First-principles data

tetragonal CaCu2SiS4 [I-42m] was studied in r2SCAN+D3(BJ), where its minimum optical phonon frequency ω_min at the Γ point (imaginary modes negative) equals 64.82 cm⁻¹, its average high-frequency dielectric constant equals 6.248, its long-wavelength index of refraction (isotropic average) equals 2.500 and its refractive index difference ne − no equals -0.123.
trigonal Zn2SeTe [P3m1] was studied in DFT-r2SCAN, where its minimum optical phonon frequency ω_min at the Γ point (imaginary modes negative) equals 28.95 cm⁻¹, its lattice thermal conductivity at 300 K, averaged over x, y and z equals 8.788 W/(m·K), its phonon thermal conductivity κph in the plane normal to c at 300 K equals 9.937 W/(m·K) and its isotropic average of the lattice thermal conductivity tensor at 300 K in the absence of isotopic disorder equals 9.131 W/(m·K).
tetragonal AgCuAl2 [I-4m2] was studied in DFT-PBEsol, where its minimum optical phonon frequency ω_min at the Γ point (imaginary modes negative) equals 114.2 cm⁻¹, its phonon-induced electrical resistivity parallel to the basal plane at 300 K equals 8.165 uOhm cm, its c-axis ρe-ph at 300 K equals 10.37 uOhm cm, its total EPC strength λ equals 0.444 and its mean free path of electrons at 300 K equals 9.941 nm.
BaIn2Te4 [P4/nbm] was studied in DFT-r2SCAN, where its minimum optical phonon frequency ω_min at the Γ point (imaginary modes negative) equals 32.81 cm⁻¹, its lattice thermal conductivity at 300 K, averaged over x, y and z equals 1.404 W/(m·K), its phonon thermal conductivity κph in the plane normal to c at 300 K equals 1.058 W/(m·K), its κL along the c axis at 300 K equals 2.097 W/(m·K) and its isotropic average of the lattice thermal conductivity tensor at 300 K in the absence of isotopic disorder equals 1.414 W/(m·K).